Computed values

crystal	symmetry	method	result
Bi1 Cr1 I6	No. 5	r²SCAN+U+rVV10	hole effective mass at 3 degrees from the direction perpendicular to the bc plane 1.1 m0; hole mass 3° off the c-axis 2.0 m0; mh* (∥ b) 2.2 m0
Sc4SeS5	C2/m	DFT (r2SCAN)	hole effective mass mh* at 28° from the (001) normal 0.63 m0; mh* (∥ b) 1.2 m0; hole effective mass mh* at 28° from [100] 1.3 m0
Ca1 Fe2 O14 P4	No. 2	r²SCAN+U	hole mass along an axis tilted 7° from [11−1] 2.8 m0; hole mass along an axis tilted 15° from [101] 5.8 m0; hole mass along an axis tilted 21° from [1−1−1] 22 m0
yttrium disulfide	No. 12	DFT (r2SCAN)	hole effective mass mh* at 12° from [100] 0.74 m0; mh* (∥ b) 1.6 m0; hole effective mass mh* at 12° from the (001) normal 2.5 m0